DFT results

[r2SCAN+D3(BJ)] BaSrNH [P63mc]: conventional cell volume = 173.9 Å³, number of atoms in the cell = 8, volume per atom = 21.74 Å³
[DFT (LDA)] cubic YGa3 [Pm-3m, no. 221]: conventional cell volume (Z = 1) = 71.96 Å³
[GFN1-xTB (tight binding)] tetragonal ordered InP0.5As0.5 [I-42d, no. 122]: conventional cell volume (16 atoms) = 435.9 Å³
[r2SCAN+D3(BJ)] LaSiTe3 [P-31m]: conventional cell volume (10 atoms) = 365.2 Å³
[DFT-PBE] YInN2 [P4/mmm]: conventional cell volume = 56.05 Å³, number of formula units Z = 1
[DFT (LDA)] orthorhombic Pd(IO3)2 [Pbca, no. 61]: conventional cell volume (Z = 4) = 479.9 Å³
[DFT-HSE06] rhombohedral RbCrF6 [R-3, no. 148]: conventional cell volume (hexagonal axes) = 394.4 Å³, number of atoms in the cell = 24
[DFT-PBEsol] FeCoPtNi [P2/m]: conventional cell volume (4 atoms) = 47.96 Å³
[vdW-DF3-opt1] trigonal Ta3WTi2C6 [P-3m1, no. 164]: conventional cell volume = 127.1 Å³, number of formula units Z = 1, volume per atom = 10.59 Å³
[DFT-r2SCAN] CuAl2SbSe2 [I-4m2]: conventional cell volume (12 atoms) = 289.7 Å³
[DFT-PBEsol] orthorhombic ZnSiPAs [I2_12_12_1, no. 24]: conventional cell volume = 319.1 Å³, number of formula units Z = 4, volume per atom = 19.94 Å³
[DFT-r2SCAN] monoclinic KHPO3F [P2_1, no. 4]: conventional cell volume (Z = 8) = 775.0 Å³
[DFT (LDA)] rhombohedral ordered LiTa0.5Nb0.5O3 [R3, no. 146]: conventional cell volume (hexagonal axes) = 306.4 Å³, number of atoms in the cell = 30, volume per atom = 10.21 Å³
[DFT-HSE06] tetragonal Ba2Sr2P2O [I4/mmm, no. 139]: conventional cell volume = 396.8 Å³, number of atoms in the cell = 14, volume per atom = 28.34 Å³
[r2SCAN+rVV10] triclinic C16H16BrNO2 [P-1, no. 2]: conventional cell volume = 646.6 Å³, number of formula units Z = 2
[r2SCAN+rVV10] trigonal La4As2I3 [P-3m1, no. 164]: conventional cell volume (9 atoms) = 309.3 Å³
[DFT-PBEsol] tetragonal ZrAgGe2 [P4/nmm, no. 129]: conventional cell volume (8 atoms) = 140.3 Å³
[DFT-PBEsol] beta-PtI2: conventional cell volume (12 atoms) = 380.5 Å³
[DFT-PBEsol] tetragonal MgMnPd4Au2N2 [I4/mmm, no. 139] (remark: not the ground state): conventional cell volume (20 atoms) = 271.0 Å³, volume per atom = 13.55 Å³
[PET-OMat-S (machine-learned potential)] tetragonal In2AlSe4 [I-42m, no. 121]: conventional cell volume (14 atoms) = 435.9 Å³
[r2SCAN+rVV10] triclinic Au3Te6Se4 [P-1, no. 2]: conventional cell volume = 718.4 Å³, number of formula units Z = 2, volume per atom = 27.63 Å³
[DFT-PBEsol] CdHg5Se6 [P31m]: conventional cell volume = 347.0 Å³, number of atoms in the cell = 12
[DFT-PBEsol] rhombohedral Mg3ZrCu4 [R-3m, no. 166]: conventional cell volume (hexagonal axes) = 372.6 Å³, number of atoms in the cell = 24
[DFT-HSE06] BaTa2Se5S [Cm]: conventional cell volume (18 atoms) = 540.8 Å³, volume per atom = 30.05 Å³